Simulation summary

Calculations on W3VS6Se2 (No. 156) (at 4 gigapascals) with DFT-LDA yield a density of states within about 0.4 eV of the Fermi energy of 0.208 states/eV per atom, a spin polarization near the Fermi level of -4.09 % and a maximum local spin moment of 0.346 μ_B. Calculations on Co(CH4N2S)2(SCN)2 (No. 2) with hybrid DFT (HSE06) yield a calculated Eg (direct) of 3.37 eV. Calculations on C17H21BrO (No. 4) with r2SCAN+rVV10 yield a C 2p orbital occupancy per atom of 2.9, a barycentre of the filled part of the C 2p band referenced to the valence band edge Ev of -4.79 eV, a H 1s orbital occupancy per atom of 0.7, a barycentre of the filled part of the H 1s band referenced to the valence band edge Ev of -5.13 eV, an O 2p orbital occupancy per atom of 4.5 and a barycentre of the filled part of the O 2p band referenced to the valence band edge Ev of -3.84 eV. With DFT (r2SCAN), we obtain for Ba2Ag5GaAl4 (Amm2) a real relative permittivity (n² − k²) at 633 nm of -2.1 and an optical dielectric constant (imaginary part, 633 nm) of 22. Calculations on Ba3Sr3Pb2SbGe3 (C2) (+2% biaxial strain in the (010) plane) with HSE12s yield a calculated E_gap of 0.00 eV. Calculations on a S_F center in SrVO2(SeO3)F (No. 61) with r2SCAN with HSE06 band edges (remark: further charges may be stable) yield a (+1/-1) charge transition level above the VBM of 2.41 eV and a (+1/-1) charge transition level below the CBM of 2.08 eV. Calculations on Ti4VZn5 intermetallic (No. 47) with DFT (r2SCAN) yield a crystal binding energy relative to isolated atoms of 3.29 eV/atom and a crystal density of 6.28 g/cm³. With DFT (r2SCAN), we obtain for a Na_Zr center in a-O66.67Zr33.33 (mean across sites) (remark: the same calculation in HSE06 failed its lab check; a learned potential made the glass) a (-1/-2) charge transition level above the VBM of 1.37 eV, a (-2/-3) charge transition level above the VBM of 0.94 eV and a (-1/-3) charge transition level above the VBM of 1.16 eV. Calculations on rubidium sodium thallium bromide (Rb2NaTl3Br6) (No. 12) with r2SCAN+rVV10 yield a distance to the convex hull of 34 meV atom⁻¹, a crystal binding energy relative to isolated atoms of 2.97 eV/atom, a crystal density of 5.02 g/cm³ and an E_form (SOC) of -1.361 eV/atom. Calculations on C13H15NO6 (P-1) with r2SCAN + SOC yield a valence-band spin-splitting energy of 0.00 meV, a valence-band spin-splitting constant of 0.00 eV Å, an energy separation of the spin-split conduction bands of 0.00 meV and a spin-splitting strength α in the conduction band of 0.00 eV Å. Calculations on lead cadmium bromide (Pb2CdBr6) (No. 147) with r2SCAN+rVV10 yield a root-mean-square displacement of Pb along one axis at 298 K of 0.168 Å, a root-mean-square displacement of Cd along one axis at 298 K of 0.173 Å and a root-mean-square displacement of Br along one axis at 298 K of 0.161 Å. Calculations on Ti4RuAg intermetallic (No. 123) with DFT-LDA yield an average volume per atom of 15.3 A^3/atom.